Computed values

compound	space group	theory	result
Ca₅Cu₄Mg	C2/m	DFT-r2SCAN	ħω_p (intraband, unscreened) 3.92 eV; minimum Drude plasma frequency over polarization directions 3.31 eV; lowest plasmon energy 9.75 eV; negative of the ratio of the real to the imaginary part of the permittivity at 633 nm 1.9; total solar absorptance of an opaque surface 26 %; luminous transmittance of a 10 nm thick film 54 %
Ga₂MnZr	P4/mmm	DFT-r2SCAN	ħω_p (intraband, unscreened) 3.48 eV; lowest plasmon energy 15.29 eV; total solar absorptance of an opaque surface 44 %; luminous transmittance of a 10 nm thick film 23 %; average interband dielectric loss factor ε″ over the 800–2500 nm band 38
Sc3Mg3Pd2Pt	P-62m	DFT-r2SCAN	ħω_p (intraband, unscreened) 3.43 eV; minimum Drude plasma frequency over polarization directions 2.69 eV; lowest plasmon energy 10.47 eV; negative of the ratio of the real to the imaginary part of the permittivity at 633 nm 0.58; total solar absorptance of an opaque surface 38 %; luminous transmittance of a 10 nm thick film 36 %
SrAu9Sn2	R-3m	DFT-r2SCAN	ħω_p (intraband, unscreened) 4.20 eV; minimum Drude plasma frequency over polarization directions 4.08 eV; lowest plasmon energy 11.03 eV; negative of the ratio of the real to the imaginary part of the permittivity at 633 nm 0.59; total solar absorptance of an opaque surface 34 %; luminous transmittance of a 10 nm thick film 29 %
CuGe₄NiSr₂	Amm2	DFT-r2SCAN	ħω_p (intraband, unscreened) 4.30 eV; minimum Drude plasma frequency over polarization directions 3.25 eV; lowest plasmon energy 13.75 eV; total solar absorptance of an opaque surface 45 %; luminous transmittance of a 10 nm thick film 38 %; spectral width of the hyperbolic regime 0.00 eV
AuPtRhTi	I-4m2	DFT-r2SCAN	ħω_p (intraband, unscreened) 4.56 eV; minimum Drude plasma frequency over polarization directions 4.09 eV; lowest plasmon energy 10.82 eV; total solar absorptance of an opaque surface 40 %; luminous transmittance of a 10 nm thick film 12 %; spectral width of the hyperbolic regime 0.00 eV
La4Sn2O	I4/mmm	DFT-r2SCAN	ħω_p (intraband, unscreened) 2.18 eV; minimum Drude plasma frequency over polarization directions 1.94 eV; lowest plasmon energy 8.61 eV; total solar absorptance of an opaque surface 54 %; luminous transmittance of a 10 nm thick film 35 %; spectral width of the hyperbolic regime 0.00 eV
SrPd4Sn6	I-42m	DFT-r2SCAN	ħω_p (intraband, unscreened) 3.53 eV; lowest plasmon energy 13.11 eV; negative of the ratio of the real to the imaginary part of the permittivity at 633 nm 0.30; total solar absorptance of an opaque surface 36 %; luminous transmittance of a 10 nm thick film 21 %; spectral width of the hyperbolic regime 0.00 eV
AgGe₃Zr₅	P6₃/mcm	DFT-r2SCAN	ħω_p (intraband, unscreened) 2.48 eV; minimum Drude plasma frequency over polarization directions 1.48 eV; lowest plasmon energy 16.57 eV; total solar absorptance of an opaque surface 45 %; luminous transmittance of a 10 nm thick film 24 %; spectral width of the hyperbolic regime 0.00 eV
ThFe4Al8	I4/mmm	DFT-r2SCAN	ħω_p (intraband, unscreened) 2.61 eV; minimum Drude plasma frequency over polarization directions 2.38 eV; lowest plasmon energy 16.86 eV; total solar absorptance of an opaque surface 42 %; luminous transmittance of a 10 nm thick film 19 %; spectral width of the hyperbolic regime 0.00 eV
TiPdCuGa	F-43m	DFT-r2SCAN	ħω_p (intraband, unscreened) 3.25 eV; lowest plasmon energy 14.52 eV; interband threshold energy E_ib 0.45 eV; total solar absorptance of an opaque surface 49 %; luminous transmittance of a 10 nm thick film 33 %; average interband dielectric loss factor ε″ over the 800–2500 nm band 30
AuPd₂Pt₃	C2/m	DFT-r2SCAN	ħω_p (intraband, unscreened) 5.27 eV; minimum Drude plasma frequency over polarization directions 4.98 eV; negative of the ratio of the real to the imaginary part of the permittivity at 633 nm 1.0; total solar absorptance of an opaque surface 23 %; luminous transmittance of a 10 nm thick film 22 %; spectral width of the hyperbolic regime 0.00 eV
Cu₄GeZn₂	Cmmm	DFT-r2SCAN	ħω_p (intraband, unscreened) 7.21 eV; minimum Drude plasma frequency over polarization directions 6.93 eV; lowest plasmon energy 13.98 eV; negative of the ratio of the real to the imaginary part of the permittivity at 633 nm 1.1; total solar absorptance of an opaque surface 24 %; luminous transmittance of a 10 nm thick film 26 %
AuS₃Se₄Y₈	R-3m	DFT-r2SCAN	ħω_p (intraband, unscreened) 2.99 eV; minimum Drude plasma frequency over polarization directions 2.65 eV; lowest plasmon energy 16.49 eV; negative of the ratio of the real to the imaginary part of the permittivity at 633 nm 0.37; total solar absorptance of an opaque surface 48 %; luminous transmittance of a 10 nm thick film 52 %
TaAlB4	P6/mmm	DFT-r2SCAN	ħω_p (intraband, unscreened) 4.88 eV; minimum Drude plasma frequency over polarization directions 4.29 eV; total solar absorptance of an opaque surface 46 %; luminous transmittance of a 10 nm thick film 20 %; spectral width of the hyperbolic regime 0.00 eV; average interband dielectric loss factor ε″ over the 800–2500 nm band 21
AlGaIr₂	Fm-3m	DFT-r2SCAN	ħω_p (intraband, unscreened) 4.56 eV; lowest plasmon energy 20.04 eV; total solar absorptance of an opaque surface 49 %; luminous transmittance of a 10 nm thick film 31 %; average interband dielectric loss factor ε″ over the 800–2500 nm band 23
Y3Ag5	P-62m	DFT-r2SCAN	ħω_p (intraband, unscreened) 3.21 eV; minimum Drude plasma frequency over polarization directions 2.99 eV; lowest plasmon energy 10.19 eV; negative of the ratio of the real to the imaginary part of the permittivity at 633 nm 0.26; total solar absorptance of an opaque surface 36 %; luminous transmittance of a 10 nm thick film 34 %
Fe₅Zn₄	I4/mmm	DFT-r2SCAN	ħω_p (intraband, unscreened) 5.66 eV; minimum Drude plasma frequency over polarization directions 5.58 eV; lowest plasmon energy 15.29 eV; negative of the ratio of the real to the imaginary part of the permittivity at 633 nm 0.52; total solar absorptance of an opaque surface 34 %; luminous transmittance of a 10 nm thick film 30 %
CaISbYb	R3m	r2SCAN+rVV10	ħω_p (intraband, unscreened) 0.41 eV; lowest plasmon energy 13.82 eV; total solar absorptance of an opaque surface 75 %; luminous transmittance of a 10 nm thick film 60 %; spectral width of the hyperbolic regime 0.00 eV; average interband dielectric loss factor ε″ over the 800–2500 nm band 3.1
Al₅Ti₆W	Cmmm	DFT-r2SCAN	ħω_p (intraband, unscreened) 2.78 eV; minimum Drude plasma frequency over polarization directions 2.39 eV; lowest plasmon energy 17.11 eV; total solar absorptance of an opaque surface 42 %; luminous transmittance of a 10 nm thick film 20 %; spectral width of the hyperbolic regime 0.00 eV
AgCuNi₂Sc₄	R-3m	DFT-r2SCAN	ħω_p (intraband, unscreened) 5.22 eV; lowest plasmon energy 12.69 eV; total solar absorptance of an opaque surface 41 %; luminous transmittance of a 10 nm thick film 41 %; spectral width of the hyperbolic regime 0.00 eV; average interband dielectric loss factor ε″ over the 800–2500 nm band 13
RhSc₄Zn₃	P4/mmm	DFT-r2SCAN	ħω_p (intraband, unscreened) 4.71 eV; minimum Drude plasma frequency over polarization directions 4.34 eV; lowest plasmon energy 13.14 eV; negative of the ratio of the real to the imaginary part of the permittivity at 633 nm 0.11; total solar absorptance of an opaque surface 47 %; luminous transmittance of a 10 nm thick film 34 %
Fe₂Ge₂Nd	I4/mmm	DFT-r2SCAN	ħω_p (intraband, unscreened) 3.89 eV; minimum Drude plasma frequency over polarization directions 3.70 eV; lowest plasmon energy 15.93 eV; total solar absorptance of an opaque surface 48 %; luminous transmittance of a 10 nm thick film 33 %; spectral width of the hyperbolic regime 0.00 eV
Ba2NiRhIn4	Amm2	DFT-r2SCAN	ħω_p (intraband, unscreened) 3.67 eV; minimum Drude plasma frequency over polarization directions 3.42 eV; lowest plasmon energy 10.57 eV; negative of the ratio of the real to the imaginary part of the permittivity at 633 nm 0.25; total solar absorptance of an opaque surface 43 %; luminous transmittance of a 10 nm thick film 38 %